Computed values

[r2SCAN+U] Li3Ni2F7 (space group Cmc21, #36): average partial charge on lithium by Bader partitioning = 0.92 e, average partial charge on nickel by Bader partitioning = 1.48 e, average partial charge on fluorine by Bader partitioning = -0.82 e